Computed values

Task: estimate the DFT-PBEsol result for Mg2CdSc3Ta3 intermetallic in Fmm2, orthorhombic.
Answer: unit cell volume 718.6 Å³, number of formula units Z 4 and volume per atom 19.96 Å³

Task: estimate the DFT-PBEsol result for CuBiTeSe in Pmc21, orthorhombic.
Answer: unit cell volume (8 atoms) 214.9 Å³ and volume per atom 26.86 Å³